Simulation summary

The (0001) facet of barium ruthenium oxide (BaRu2O6) (P-31m) (outermost layer half a plane of Ba, subsurface 3 O, from the bulk band edges) was studied in r2SCAN, where its surface EA equals 2.18 eV.
Within HSE06, the (10-11) surface of Ag3BiTe3 (R-3) (ending in Te over Ag, from the bulk band edges) is found to have a surface EA of 4.03 eV.
The (11-20) facet of KClF6 (R-3) (11.2 Å thick film) was studied in PBEsol+D3(BJ), where its surface EA equals 5.05 eV.
Within r2SCAN, S substituting for Br (next to 1 Ca and 2 Pb) in a sheet of Ca2PbBr6 (1 in 18) is found to have an EA of 6.65 eV.
The (110) facet of Pb3Sn2Se2Te3 (C2/m) (8.3 Å thick film) was studied in MVS, where its surface EA equals 3.65 eV.
Within HSE06, the (110) surface of MnWO4 (P2/c) (ending in O over O, from the bulk band edges) is found to have a surface EA of 4.61 eV.
The (010) facet of tin monosulfide (SnS) (Cmcm) (outermost layer Sn, subsurface S, from the bulk band edges) was studied in r2SCAN+rVV10, where its surface EA equals 4.04 eV. As measured, SnS (Pnma) has a surface electron affinity of 3.65 eV (single crystal, 300 K, XPS and IPES).
Within r2SCAN+U, the (110) facet of zinc manganese fluoride (ZnMn2F6) (P42/mnm) (outermost layer 3 F, subsurface Zn2Mn4F6, from the bulk band edges) is found to have a surface EA of 3.75 eV.
The (110) facet of bismuth niobium oxide (Bi3NbO7) (P-1) (outermost layer half a plane of Bi, subsurface 2 O, from the bulk band edges) was studied in r2SCAN, where its surface EA equals 1.89 eV.
The (110) facet of α-nickel molybdate (outermost layer half a plane of O, subsurface Mo, from the bulk band edges) was studied in r2SCAN+U, where its surface EA equals 4.85 eV.
Within HSE12, the (11-20) facet of In4AlAs3Sb2 (R3m) (6.5 Å thick film) (remark: doubtful: this k-mesh is coarse for a metal) is found to have a surface EA of 4.31 eV.
The (110) surface of Ba6Fe8S15 (I4/m) (ending in Ba2S over S, from the bulk band edges) was studied in r2SCAN, where its surface EA equals 2.33 eV.